Computed values

K3TbSi3O8(OH)2 (space group Pnma) by DFT (r2SCAN) => electrons per atom (filled shells, Si 3p) 0.9, band centre from the valence band top (filled shells, Si 3p) -3.72 eV, electrons per atom (filled shells, O 2p) 5.1, band centre from the valence band top (filled shells, O 2p) -2.06 eV
Y5Sn2Ge2 (space group Cmce) by DFT (r2SCAN) => permittivity at 633 nm (ε1) 2.9, permittivity at 633 nm (ε2) 14
Sr3Au4In (space group Immm) by DFT (r2SCAN) => nearest neighbours (Au–Au) 2.76 Å, nearest neighbours (Au–In) 2.80 Å, nearest neighbours (Sr–Au) 3.20 Å
La2Pt4Ga3 (space group Cmce) by DFT (r2SCAN) => interband ε2 (0.5 eV) 81, interband ε2 (0.75 eV) 57, interband ε2 (1 eV) 43, interband ε2 (1.25 eV) 31, interband ε2 (1.5 eV) 23, interband ε2 (2 eV) 16
MoCu3Te4 (space group P-43m) by DFT (LDA) => Poisson's ratio (Hill average) 0.289, longitudinal speed of sound in a polycrystal 3.109 km/s, transverse speed of sound in a polycrystal 1.694 km/s, elastic Debye temperature 195.4 K
Ge3SbTe6 (space group P21/m) by r²SCAN+rVV10 => mean Bader charge (Ge) 0.40 e, mean Bader charge (Sb) 0.48 e, mean Bader charge (Te) -0.28 e
YbPS4 (space group I4_1/acd) by DFT (r2SCAN) => field gradient Vzz (P) 0.43 ×10²¹ V/m², field gradient's asymmetry (P) 0.46
KH2F3 (space group C2/c) by hybrid DFT (HSE06) => calculated band gap 9.64 eV